DFT results

DFT-PBEsol run on O6Pb3Sn (R-3, no. 148) finished: lowest zone-center optical phonon frequency (negative if imaginary) = 69.33 cm-1
r2SCAN + SOC run on 2H-CuGaO2 (P63/mmc), holes (remark: The undoped crystal's own electrons and holes change the coefficient by 10 μV/K or more up to 10¹⁸ per cm³ at 900 K, and the second set's often at heavier doping and lower temperature too. Those values hang on the gap, and on giving electrons and holes the same relaxation time. r2SCAN usually makes a gap too narrow. HSE06 gives these bands a gap of 2.44 eV) finished: Seebeck coefficient at 600 K and a carrier concentration of 1e+18 cm⁻³ = 877 μV/K, Seebeck coefficient at 600 K and a carrier concentration of 1e+19 cm⁻³ = 679 μV/K, Seebeck coefficient at 600 K and a carrier concentration of 1e+20 cm⁻³ = 480 μV/K, Seebeck coefficient at 600 K and a carrier concentration of 1e+21 cm⁻³ = 279 μV/K
DFT (r2SCAN) run on Li2NbO6Ta (P4mm, no. 99) finished: spontaneous polarization Ps = 36.3 μC/cm², upper-bound estimate of the polarization reversal barrier Eb = 42.9 meV per atom, potential-well depth of the polar phase (upper limit) = 42.9 meV per atom, ideal polarisation reversal field (upper limit) = 26.2 MV/cm, energy of the nonpolar reference structure relative to the polar phase = 42.9 meV per atom
hybrid DFT (HSE06) run on GaMgZn(110) slab (C2/m, no. 12), 11.1 Å film (remark: doubtful) finished: workfunction = 4.3 eV
DFT (r2SCAN) run on La4Ga2Sn3Ge3 (C2) finished: calculated band gap Eg = 0.0 eV
r2SCAN+rVV10 run on Co(0001)/rock salt-structured TaN(110) interface finished: interface spacing = 2.06 Å
hybrid DFT (HSE06) run on SeSr (P63/mmc, no. 194) finished: calculated lowest direct bandgap = 3.454 eV; vs experiment: SeSr (phase not stated): smallest direct gap = 4.47 eV (2 K, at X)
DFT-PBEsol run on N4Sc4Zr(100) slab (I4/m, no. 87), 10.7 Å film finished: calculated band gap Eg = 0.0 eV
DFT (r2SCAN) run on Sr2MgCuZn2 (Ibam) finished: density of states at the Fermi level = 0.53 per eV per atom
DFT (r2SCAN) run on Ba6ZnRu2O12 (C2/m), at 600 K finished: frequency below which phonons contribute 50% of κL = 48 cm-1, frequency below which phonons contribute 90% of κL = 156 cm-1
DFT (r2SCAN) run on PdTi2W (Fm-3m, no. 225) finished: bulk modulus = 191 GPa
DFT (LDA) run on NaTiPO5 (C2/c), on the lattice of NaZrPO5 finished: calculated lowest direct bandgap = 2.361 eV